DFT results

NaCrF6 [Pnma], (101) surface, ending in 2 F (out of 3 F) over F, F (out of 3 F) and Cr | r2SCAN+U | surface formation energy 0.16 J/m2
Zr4CN3 [R-3m] | DFT-r2SCAN | lightness (L*) 85 | a* value 6 | b* value 56 | colour coordinate C* (CIELAB) 57
ScGaAl2N4 [Cm], [001] axis strained by -3%, remaining dimensions unchanged | DFT-r2SCAN | theoretical lowest direct band-gap energy E_dir 4.102 eV
Y2Mg3Ni2 [Cmmm] | DFT-r2SCAN | Y-4d N(E_F) per eV per Y atom 0.84 | Ni-3d N(E_F) per eV per Ni atom 0.51
Ca2Si [Fm-3m] | DFT-PBEsol | lowest q = 0 optical phonon frequency ν_opt (minus sign if imaginary) 192.3 cm-1
amorphous Ba0.6Al0.4O1.2 on Si | r2SCAN with hybrid band edges (remark: a learned potential made the glass; this method failed its lab check) | conduction-band offset ΔE_c (insulator minus the semiconductor) 1.427 eV | valence-band offset ΔE_v (barrier for holes from the semiconductor into the insulator) 2.814 eV
Mo2V2S7Se [P3m1], neutral vacancy on the Mo sublattice (v_Mo) (site 2 of 2), 36 atoms per supercell | r2SCAN+D3(BJ) | average displacement of first-nearest-neighbor atoms away from the defect site 0.011 Å | largest displacement magnitude among host-lattice atoms 0.330 Å
C8H14CdO12 [P-1] | r2SCAN+rVV10 | number of 4d electrons per cadmium atom in filled states 10 | centre of gravity of the occupied Cd 4d states with respect to the top of the valence band -5.47 eV | number of 1s electrons per hydrogen atom in filled states 0.5 | centre of gravity of the occupied H 1s states with respect to the top of the valence band -6.15 eV | number of 2p electrons per carbon atom in filled states 2.4 | centre of gravity of the occupied C 2p states with respect to the top of the valence band -4.86 eV
Sr2CaSnN [P4/mmm] | r2SCAN+rVV10 | real part of the dielectric constant at a wavelength of 633 nm 5.0 | imaginary part of the dielectric function at 633 nm 1.9
ThCl4 [I41/a], holes | HSE06 + spin-orbit coupling | maximum S²σ/τ at 300 K 4.6 ×10¹⁰ W/(m K² s) | maximum S²σ/τ at 600 K 12 ×10¹⁰ W/(m K² s) | maximum S²σ/τ at 900 K 19 ×10¹⁰ W/(m K² s)
Sr3Pd3Al8 [Immm] | DFT-r2SCAN | K_0 49 GPa
RbH2SeI [Pmma] | DFT-HSE06 | theoretical direct band gap 4.56 eV | theoretical band gap with SOC 4.36 eV | theoretical min. direct gap (incl. SOC) 4.36 eV
double perovskite NaLaMgTeO6, holes in the valence band | r2SCAN + spin-orbit coupling | 300 K Seebeck coefficient when doped to 1e+18 carriers per cubic centimeter 718 uV/K | 300 K Seebeck coefficient when doped to 1e+19 carriers per cubic centimeter 520 uV/K | 300 K Seebeck coefficient when doped to 1e+20 carriers per cubic centimeter 324 uV/K | 300 K Seebeck coefficient when doped to 1e+21 carriers per cubic centimeter 146 uV/K
Eu2CdP2 [Cmc21] | r2SCAN+rVV10 | shortest Cd–P distance 2.59 Å | shortest Eu–P distance 2.89 Å
Ti4VCo5 [P4/mmm] | r2SCAN + spin-orbit coupling | magnetocrystalline anisotropy coefficient -0.095 MJ/m³ | magnetocrystalline energy -0.013 meV per magnetic atom | total spin magnetisation (μ₀M_spin) 0.50 T
WPtS3Se [Cm] | TM | density of states within about 0.2 eV of the Fermi energy 0.526 states/eV per atom
NbTiN2 [Pmc21] | r2SCAN+D3(BJ)+SOC | volume per atom 10.2 Å^3/atom
AuPd2InSn2 [P-3m1] | DFT-HSE06 | theoretical energy band gap 0.00 eV
Au2Al3 [P-3m1] | DFT (LDA) | enthalpy of formation -0.41 eV atom⁻¹
KTlS [P21/m] | DFT (LDA) | lowest q = 0 optical phonon frequency ν_opt (minus sign if imaginary) 48.26 cm-1
ScSbS2F2 [Pmn21] | optB88-vdW | theoretical energy band gap 2.40 eV
bixbyite diindium trioxide [Ia-3], Si-C pair (Si_In–C_O) | DFT-HSE06 (remark: the host may rearrange around C_O–Si_In(+7); C_O–Si_In(+7) may not be converged) | M_tot (q = +7) 0 μ_B
Sn2GeTe3 [P3m1] | DFT-HSE06 | theoretical direct band gap 0.61 eV
C6H16Ag2Cl4N2 [P21/c] | DFT-HSE06 | theoretical energy band gap 4.48 eV